Simulation summary

Within r2SCAN, IrCoCrV (Pmmm) is found to have an energy above hull of 128 meV/atom, a cohesive energy of 5.18 eV/atom, a states at Fermi level of 0.68 per eV per atom, an unenhanced Sommerfeld coefficient of 6.44 mJ/(mol K²), a density of 11.4 g/cm³ and a formation energy with spin-orbit coupling of -0.177 eV/atom.

Within r2SCAN, fluorite-type dysprosium dihydride (DyH2) is found to have an energy above hull of 0.0 meV/atom, a states at Fermi level of 0.21 per eV per atom, an unenhanced Sommerfeld coefficient of 1.47 mJ/(mol K²) and a density of 7.86 g/cm³. Experimentally, DyH2 (Fm-3m) has a density of 7.76 g/cm³ (fluorite).

GaAg₅ (C2/m) was studied in r2SCAN, where its energy above hull equals 18 meV/atom, its cohesive energy equals 2.86 eV/atom, its states at Fermi level equals 0.27 per eV per atom, its unenhanced Sommerfeld coefficient equals 3.84 mJ/(mol K²) and its density equals 9.89 g/cm³.

Ni3Zn3Ga (R-3m) was studied in r2SCAN, where its energy above hull equals 46 meV/atom, its cohesive energy equals 3.28 eV/atom, its states at Fermi level equals 0.34 per eV per atom, its unenhanced Sommerfeld coefficient equals 5.60 mJ/(mol K²) and its density equals 8.11 g/cm³.